We ran PET-OMAD-S (machine-learned potential) on CuCNSe [R3m] and found that its frequency of the lowest Γ-point optical mode (negative values denote imaginary frequencies) is 105.7 1/cm, its directionally averaged linear coefficient of thermal expansion (CTE) at 300 K is 9.357 ppm/°C, its linear thermal expansivity normal to the c-axis at 300 K is 18.94 ppm/°C, its linear expansion coefficient α∥c at 300 K is -9.817 ppm/°C, its thermodynamic Grüneisen parameter γth at 300 K is 0.628 and its constant-pressure heat capacity (Cp) at 300 K is 82.08 J/(mol K).

We ran PBEsol on B2CSe [I-42d] and found that its frequency of the lowest Γ-point optical mode (negative values denote imaginary frequencies) is 239.1 1/cm, its directionally averaged linear coefficient of thermal expansion (CTE) at 300 K is 3.736 ppm/°C, its linear thermal expansivity normal to the c-axis at 300 K is 4.487 ppm/°C, its linear expansion coefficient α∥c at 300 K is 2.236 ppm/°C, its thermodynamic Grüneisen parameter γth at 300 K is 0.920 and its constant-pressure heat capacity (Cp) at 300 K is 57.12 J/(mol K).

When CrB-type zirconium monosilicide (ZrSi) is calculated with PBEsol, the frequency of the lowest Γ-point optical mode (negative values denote imaginary frequencies) is 162.5 1/cm, the directionally averaged linear coefficient of thermal expansion (CTE) at 300 K is 7.130 ppm/°C, the thermodynamic Grüneisen parameter γth at 300 K is 1.532, the constant-pressure heat capacity (Cp) at 300 K is 44.42 J/(mol K) and the entropy at 298.15 K is 47.42 J/(mol K). In the lab, ZrSi (phase not stated) shows a linear thermal expansion coefficient of 8.3 10⁻⁶/K.

We ran PBEsol on CuScSrTe3 [Cmcm] and found that its frequency of the lowest Γ-point optical mode (negative values denote imaginary frequencies) is 38.71 1/cm, its directionally averaged linear coefficient of thermal expansion (CTE) at 300 K is 16.98 ppm/°C, its thermodynamic Grüneisen parameter γth at 300 K is 1.527, its constant-pressure heat capacity (Cp) at 300 K is 148.68 J/(mol K) and its entropy at 298.15 K is 258.54 J/(mol K).

When cristobalite-type PNO [I212121] is calculated with PET-OMAD-S (machine-learned potential), the frequency of the lowest Γ-point optical mode (negative values denote imaginary frequencies) is 212.4 1/cm, the directionally averaged linear coefficient of thermal expansion (CTE) at 300 K is 6.927 ppm/°C, the thermodynamic Grüneisen parameter γth at 300 K is 0.488, the constant-pressure heat capacity (Cp) at 300 K is 42.60 J/(mol K) and the entropy at 298.15 K is 35.94 J/(mol K).

We ran PBEsol on Al3CuP2Se2 [P-4m2] and found that its frequency of the lowest Γ-point optical mode (negative values denote imaginary frequencies) is 57.55 1/cm, its directionally averaged linear coefficient of thermal expansion (CTE) at 300 K is 4.713 ppm/°C, its thermodynamic Grüneisen parameter γth at 300 K is 0.646, its constant-pressure heat capacity (Cp) at 300 K is 175.04 J/(mol K) and its entropy at 298.15 K is 218.72 J/(mol K).

When half-Heusler SnRhTa is calculated with PBEsol, the frequency of the lowest Γ-point optical mode (negative values denote imaginary frequencies) is 163.7 1/cm, the directionally averaged linear coefficient of thermal expansion (CTE) at 300 K is 6.123 ppm/°C, the thermodynamic Grüneisen parameter γth at 300 K is 1.643, the constant-pressure heat capacity (Cp) at 300 K is 71.40 J/(mol K) and the entropy at 298.15 K is 99.90 J/(mol K).

When fluorite-type PtSn2 [Fm-3m] is calculated with LDA, the frequency of the lowest Γ-point optical mode (negative values denote imaginary frequencies) is 132.8 1/cm, the directionally averaged linear coefficient of thermal expansion (CTE) at 300 K is 11.12 ppm/°C, the thermodynamic Grüneisen parameter γth at 300 K is 2.067, the constant-pressure heat capacity (Cp) at 300 K is 75.00 J/(mol K) and the entropy at 298.15 K is 126.93 J/(mol K).

We ran PET-OMAD-S (machine-learned potential) on CuCaAs [P63/mmc] and found that its frequency of the lowest Γ-point optical mode (negative values denote imaginary frequencies) is 78.32 1/cm, its directionally averaged linear coefficient of thermal expansion (CTE) at 300 K is 13.04 ppm/°C, its thermodynamic Grüneisen parameter γth at 300 K is 1.198, its constant-pressure heat capacity (Cp) at 300 K is 72.12 J/(mol K) and its entropy at 298.15 K is 104.43 J/(mol K).

When InHg2CuTe4 [I-42m] is calculated with r2SCAN, the frequency of the lowest Γ-point optical mode (negative values denote imaginary frequencies) is 29.79 1/cm, the directionally averaged linear coefficient of thermal expansion (CTE) at 300 K is 8.138 ppm/°C, the thermodynamic Grüneisen parameter γth at 300 K is 0.877, the constant-pressure heat capacity (Cp) at 300 K is 196.24 J/(mol K) and the entropy at 298.15 K is 389.36 J/(mol K).

When gamma-magnesium hydride (MgH2) (started as Pca21) is calculated with r2SCAN, the frequency of the lowest Γ-point optical mode (negative values denote imaginary frequencies) is 191.2 1/cm, the constant-pressure heat capacity (Cp) at 300 K is 33.90 J/(mol K) and the entropy at 298.15 K is 29.307 J/(mol K). Measurements on MgH2 (P42/mnm) find a heat capacity of 35.4 J/(mol K) (single crystal, 298 K) and a standard entropy of 31.09 J/(mol K) (298.15 K).

We ran PBEsol on OsSbS [P21/c] and found that its frequency of the lowest Γ-point optical mode (negative values denote imaginary frequencies) is 105.9 1/cm, its directionally averaged linear coefficient of thermal expansion (CTE) at 300 K is 5.713 ppm/°C, its thermodynamic Grüneisen parameter γth at 300 K is 1.417, its constant-pressure heat capacity (Cp) at 300 K is 67.41 J/(mol K) and its entropy at 298.15 K is 80.55 J/(mol K).

When WYN3 [P21/m] is calculated with PET-OMAD-S (machine-learned potential), the frequency of the lowest Γ-point optical mode (negative values denote imaginary frequencies) is 87.21 1/cm, the directionally averaged linear coefficient of thermal expansion (CTE) at 300 K is 11.78 ppm/°C, the thermodynamic Grüneisen parameter γth at 300 K is 1.419, the constant-pressure heat capacity (Cp) at 300 K is 93.50 J/(mol K) and the entropy at 298.15 K is 101.00 J/(mol K).

When HfSeH2 [R3m] is calculated with PBEsol, the frequency of the lowest Γ-point optical mode (negative values denote imaginary frequencies) is 171.2 1/cm, the directionally averaged linear coefficient of thermal expansion (CTE) at 300 K is 6.882 ppm/°C, the linear thermal expansivity normal to the c-axis at 300 K is 6.538 ppm/°C, the linear expansion coefficient α∥c at 300 K is 7.571 ppm/°C, the thermodynamic Grüneisen parameter γth at 300 K is 1.179 and the constant-pressure heat capacity (Cp) at 300 K is 57.64 J/(mol K).

When MgSrGe [Pnma] is calculated with r2SCAN, the frequency of the lowest Γ-point optical mode (negative values denote imaginary frequencies) is 80.37 1/cm, the directionally averaged linear coefficient of thermal expansion (CTE) at 300 K is 16.41 ppm/°C, the thermodynamic Grüneisen parameter γth at 300 K is 1.382, the constant-pressure heat capacity (Cp) at 300 K is 72.75 J/(mol K) and the entropy at 298.15 K is 107.61 J/(mol K).

We ran PET-OMAD-S (machine-learned potential) on Hf2SnSiO8 [C2/m] and found that its frequency of the lowest Γ-point optical mode (negative values denote imaginary frequencies) is 65.69 1/cm, its directionally averaged linear coefficient of thermal expansion (CTE) at 300 K is 5.556 ppm/°C, its thermodynamic Grüneisen parameter γth at 300 K is 1.283, its constant-pressure heat capacity (Cp) at 300 K is 222.0 J/(mol K) and its entropy at 298.15 K is 208.0 J/(mol K).

We ran PBEsol on CuMoHf2 [Fm-3m] and found that its frequency of the lowest Γ-point optical mode (negative values denote imaginary frequencies) is 145.6 1/cm, its directionally averaged linear coefficient of thermal expansion (CTE) at 300 K is 8.002 ppm/°C, its thermodynamic Grüneisen parameter γth at 300 K is 1.623, its constant-pressure heat capacity (Cp) at 300 K is 99.04 J/(mol K) and its entropy at 298.15 K is 150.88 J/(mol K).

We ran PET-OMAD-S (machine-learned potential) on B2PAs [I-42d] and found that its frequency of the lowest Γ-point optical mode (negative values denote imaginary frequencies) is 196.0 1/cm, its directionally averaged linear coefficient of thermal expansion (CTE) at 300 K is 3.175 ppm/°C, its linear thermal expansivity normal to the c-axis at 300 K is 3.284 ppm/°C, its linear expansion coefficient α∥c at 300 K is 2.955 ppm/°C, its thermodynamic Grüneisen parameter γth at 300 K is 0.638 and its constant-pressure heat capacity (Cp) at 300 K is 65.44 J/(mol K).

We ran PBEsol on CuTiZr2 [P4/mmm] and found that its frequency of the lowest Γ-point optical mode (negative values denote imaginary frequencies) is 115.4 1/cm, its directionally averaged linear coefficient of thermal expansion (CTE) at 300 K is 9.225 ppm/°C, its thermodynamic Grüneisen parameter γth at 300 K is 1.440, its constant-pressure heat capacity (Cp) at 300 K is 98.92 J/(mol K) and its entropy at 298.15 K is 147.08 J/(mol K).

We ran PET-OMAD-S (machine-learned potential) on Mg4GeSn [R-3m] and found that its frequency of the lowest Γ-point optical mode (negative values denote imaginary frequencies) is 63.52 1/cm, its directionally averaged linear coefficient of thermal expansion (CTE) at 300 K is 19.63 ppm/°C, its linear thermal expansivity normal to the c-axis at 300 K is 24.64 ppm/°C, its linear expansion coefficient α∥c at 300 K is 9.627 ppm/°C, its thermodynamic Grüneisen parameter γth at 300 K is 1.605 and its constant-pressure heat capacity (Cp) at 300 K is 144.72 J/(mol K).

When AlY2Mg [Fm-3m] is calculated with PET-OMAD-S (machine-learned potential), the frequency of the lowest Γ-point optical mode (negative values denote imaginary frequencies) is 151.6 1/cm, the directionally averaged linear coefficient of thermal expansion (CTE) at 300 K is 13.84 ppm/°C, the thermodynamic Grüneisen parameter γth at 300 K is 1.307, the constant-pressure heat capacity (Cp) at 300 K is 95.68 J/(mol K) and the entropy at 298.15 K is 137.04 J/(mol K).

We ran PET-OMAD-S (machine-learned potential) on CdInPSe [R3m] and found that its frequency of the lowest Γ-point optical mode (negative values denote imaginary frequencies) is 42.75 1/cm, its directionally averaged linear coefficient of thermal expansion (CTE) at 300 K is 5.423 ppm/°C, its thermodynamic Grüneisen parameter γth at 300 K is 0.640, its constant-pressure heat capacity (Cp) at 300 K is 93.76 J/(mol K) and its entropy at 298.15 K is 148.64 J/(mol K).

We ran r2SCAN on Mg3PCl3 [Pm-3m] and found that its frequency of the lowest Γ-point optical mode (negative values denote imaginary frequencies) is 100.5 1/cm, its directionally averaged linear coefficient of thermal expansion (CTE) at 300 K is 19.19 ppm/°C, its thermodynamic Grüneisen parameter γth at 300 K is 1.772, its constant-pressure heat capacity (Cp) at 300 K is 166.25 J/(mol K) and its entropy at 298.15 K is 213.85 J/(mol K).

When In2Sc2LaN5 [C2/m] is calculated with r2SCAN, the frequency of the lowest Γ-point optical mode (negative values denote imaginary frequencies) is 88.26 1/cm, the directionally averaged linear coefficient of thermal expansion (CTE) at 300 K is 10.93 ppm/°C, the thermodynamic Grüneisen parameter γth at 300 K is 2.005, the constant-pressure heat capacity (Cp) at 300 K is 210.2 J/(mol K) and the entropy at 298.15 K is 228.9 J/(mol K).